* LiCaCl3 (space group Cmc21): r2SCAN+D3(BJ) volume 21.9 Å³/atom